DFT results

Q: What does r²SCAN give for Ga2Au4Ba3 in C2/m?
A: The electric field gradient V_zz at Ga is 8.80 ×10²¹ V/m², the gallium electric field gradient (EFG) asymmetry parameter is 0.12, the magnitude of e²qQ/h at the Ga site is 36.4 MHz and the position of the highest-frequency peak in the gallium NQR spectrum is 18.2 MHz.

Q: What does r²SCAN give for Al2RhHf6 in P-62m?
A: The electric field gradient V_zz at Rh is 19.0 ×10²¹ V/m², the rhodium electric field gradient (EFG) asymmetry parameter is 0.00, the electric field gradient V_zz at Al is 3.21 ×10²¹ V/m², the aluminum electric field gradient (EFG) asymmetry parameter is 0.00, the magnitude of e²qQ/h at the Al site is 11.4 MHz and the position of the highest-frequency peak in the aluminum NQR spectrum is 3.41 MHz.

Task: estimate the r²SCAN result for RhSc3B7 in Cmcm.
Answer: electric field gradient V_zz at Rh 0.43 ×10²¹ V/m² and rhodium electric field gradient (EFG) asymmetry parameter 0.38

Q: What does r²SCAN give for HfLiRbF6 in P-31c?
A: The electric field gradient V_zz at F is 2.49 ×10²¹ V/m² and the fluorine electric field gradient (EFG) asymmetry parameter is 0.18.

Task: estimate the r2SCAN+rVV10 result for Bi2In2K3 in Immm.
Answer: electric field gradient V_zz at In 12.9 ×10²¹ V/m², indium electric field gradient (EFG) asymmetry parameter 0.68, magnitude of e²qQ/h at the In site 241 MHz, position of the highest-frequency peak in the indium NQR spectrum 38.6 MHz, electric field gradient V_zz at Bi -38.1 ×10²¹ V/m² and bismuth electric field gradient (EFG) asymmetry parameter 0.87

Task: estimate the r2SCAN+rVV10 result for La2CaSbN in P4/mmm.
Answer: electric field gradient V_zz at N 2.75 ×10²¹ V/m², nitrogen electric field gradient (EFG) asymmetry parameter 0.00, magnitude of e²qQ/h at the N site 1.36 MHz and position of the highest-frequency peak in the nitrogen NQR spectrum 1.02 MHz

Q: What does r²SCAN give for FeSrOSe in Pnma?
A: The electric field gradient V_zz at Sr is -5.56 ×10²¹ V/m², the strontium electric field gradient (EFG) asymmetry parameter is 0.94, the magnitude of e²qQ/h at the Sr site is 41.0 MHz, the position of the highest-frequency peak in the strontium NQR spectrum is 6.32 MHz, the electric field gradient V_zz at Fe is 5.27 ×10²¹ V/m² and the iron electric field gradient (EFG) asymmetry parameter is 0.62.

Q: What does r2SCAN+rVV10 give for BiCsCl14 in P1?
A: The electric field gradient V_zz at Cs is 3.31 ×10²¹ V/m², the cesium electric field gradient (EFG) asymmetry parameter is 0.37, the magnitude of e²qQ/h at the Cs site is 0.275 MHz, the position of the highest-frequency peak in the cesium NQR spectrum is 0.058 MHz, the electric field gradient V_zz at Bi is -26.4 ×10²¹ V/m² and the bismuth electric field gradient (EFG) asymmetry parameter is 0.77.

Q: What does r²SCAN give for PtRhNb2 in P4/mmm?
A: The electric field gradient V_zz at Nb is 1.30 ×10²¹ V/m², the magnitude of e²qQ/h at the Nb site is 10.1 MHz and the position of the highest-frequency peak in the niobium NQR spectrum is 1.64 MHz.

Task: estimate the r2SCAN+U+rVV10 result for ordered Rb0.5Na0.5FeI4 in P-3.
Answer: electric field gradient V_zz at Rb -0.074 ×10²¹ V/m², rubidium electric field gradient (EFG) asymmetry parameter 0.87, magnitude of e²qQ/h at the Rb site 0.240 MHz, position of the highest-frequency peak in the rubidium NQR spectrum 0.134 MHz, electric field gradient V_zz at Na -0.093 ×10²¹ V/m² and sodium electric field gradient (EFG) asymmetry parameter 0.10

Q: What does r²SCAN give for La2IrPt3Sb4 in P-4m2?
A: The electric field gradient V_zz at La is -1.12 ×10²¹ V/m², the magnitude of e²qQ/h at the La site is 5.57 MHz and the position of the highest-frequency peak in the lanthanum NQR spectrum is 1.19 MHz.

Q: What does r²SCAN give for K2LaBiO4 in P2/m?
A: The electric field gradient V_zz at La is 17.8 ×10²¹ V/m², the lanthanum electric field gradient (EFG) asymmetry parameter is 0.15, the magnitude of e²qQ/h at the La site is 88.6 MHz, the position of the highest-frequency peak in the lanthanum NQR spectrum is 18.9 MHz, the electric field gradient V_zz at Bi is 7.41 ×10²¹ V/m² and the bismuth electric field gradient (EFG) asymmetry parameter is 0.59.

Q: What does r2SCAN+U give for LaTb3Cr4O12 in Pm?
A: The electric field gradient V_zz at La is -11.2 ×10²¹ V/m², the lanthanum electric field gradient (EFG) asymmetry parameter is 0.44, the magnitude of e²qQ/h at the La site is 55.9 MHz and the position of the highest-frequency peak in the lanthanum NQR spectrum is 11.7 MHz.

Task: estimate the r²SCAN result for ordered AgTe0.2Se0.8 in P-1.
Answer: electric field gradient V_zz at Te -52.5 ×10²¹ V/m² and tellurium electric field gradient (EFG) asymmetry parameter 0.11

Q: What does r²SCAN give for Ca2AgZn3Sn4 in P-4m2?
A: The electric field gradient V_zz at Ca is 1.00 ×10²¹ V/m², the calcium electric field gradient (EFG) asymmetry parameter is 0.41, the magnitude of e²qQ/h at the Ca site is 0.986 MHz, the position of the highest-frequency peak in the calcium NQR spectrum is 0.208 MHz, the electric field gradient V_zz at Ag is -3.55 ×10²¹ V/m² and the silver electric field gradient (EFG) asymmetry parameter is 0.00.

Q: What does r²SCAN give for SnSc2C in R-3m?
A: The electric field gradient V_zz at C is 0.47 ×10²¹ V/m² and the carbon electric field gradient (EFG) asymmetry parameter is 0.00.

Q: What does r2SCAN+U+rVV10 give for Cs2CaMnI6 in P-3m1?
A: The electric field gradient V_zz at Cs is 2.23 ×10²¹ V/m², the cesium electric field gradient (EFG) asymmetry parameter is 0.00, the magnitude of e²qQ/h at the Cs site is 0.185 MHz, the position of the highest-frequency peak in the cesium NQR spectrum is 0.040 MHz, the electric field gradient V_zz at Ca is -0.53 ×10²¹ V/m² and the calcium electric field gradient (EFG) asymmetry parameter is 0.00.

Task: estimate the r²SCAN result for Ga2InLa4 in R-3m.
Answer: electric field gradient V_zz at In -4.66 ×10²¹ V/m², indium electric field gradient (EFG) asymmetry parameter 0.00, magnitude of e²qQ/h at the In site 87.0 MHz, position of the highest-frequency peak in the indium NQR spectrum 14.5 MHz, electric field gradient V_zz at Ga 0.94 ×10²¹ V/m² and gallium electric field gradient (EFG) asymmetry parameter 0.00

Task: estimate the r2SCAN+U result for CsMnF4·2H2O in C2/c.
Answer: electric field gradient V_zz at Cs 5.73 ×10²¹ V/m², cesium electric field gradient (EFG) asymmetry parameter 0.05, magnitude of e²qQ/h at the Cs site 0.475 MHz, position of the highest-frequency peak in the cesium NQR spectrum 0.102 MHz, electric field gradient V_zz at Mn -4.98 ×10²¹ V/m² and manganese electric field gradient (EFG) asymmetry parameter 0.06

Q: What does r²SCAN give for Au3PdLa in P2_1/m?
A: The electric field gradient V_zz at La is -8.82 ×10²¹ V/m², the lanthanum electric field gradient (EFG) asymmetry parameter is 0.97, the magnitude of e²qQ/h at the La site is 43.9 MHz, the position of the highest-frequency peak in the lanthanum NQR spectrum is 8.46 MHz, the electric field gradient V_zz at Pd is -11.6 ×10²¹ V/m² and the palladium electric field gradient (EFG) asymmetry parameter is 0.30.

Task: estimate the r²SCAN result for Sn3In2Sr in C2/c.
Answer: electric field gradient V_zz at Sr -1.47 ×10²¹ V/m², strontium electric field gradient (EFG) asymmetry parameter 0.04, magnitude of e²qQ/h at the Sr site 10.8 MHz, position of the highest-frequency peak in the strontium NQR spectrum 1.81 MHz, electric field gradient V_zz at In 9.19 ×10²¹ V/m² and indium electric field gradient (EFG) asymmetry parameter 0.33

Q: What does r²SCAN give for RbAsP2O8 in P-3?
A: The electric field gradient V_zz at Rb is 4.78 ×10²¹ V/m², the rubidium electric field gradient (EFG) asymmetry parameter is 0.00, the magnitude of e²qQ/h at the Rb site is 15.4 MHz, the position of the highest-frequency peak in the rubidium NQR spectrum is 7.71 MHz, the electric field gradient V_zz at As is 0.45 ×10²¹ V/m² and the arsenic electric field gradient (EFG) asymmetry parameter is 0.00.

Q: What does r²SCAN give for Sc4GeSiN in Cmcm?
A: The electric field gradient V_zz at Ge is -3.99 ×10²¹ V/m², the germanium electric field gradient (EFG) asymmetry parameter is 0.01, the magnitude of e²qQ/h at the Ge site is 18.9 MHz, the position of the highest-frequency peak in the germanium NQR spectrum is 3.15 MHz, the electric field gradient V_zz at Si is -1.58 ×10²¹ V/m² and the silicon electric field gradient (EFG) asymmetry parameter is 0.03.

Task: estimate the r²SCAN result for Rh5LaSi2 in Immm.
Answer: electric field gradient V_zz at La 2.15 ×10²¹ V/m², lanthanum electric field gradient (EFG) asymmetry parameter 0.53, magnitude of e²qQ/h at the La site 10.7 MHz, position of the highest-frequency peak in the lanthanum NQR spectrum 2.22 MHz, electric field gradient V_zz at Si 2.75 ×10²¹ V/m² and silicon electric field gradient (EFG) asymmetry parameter 0.43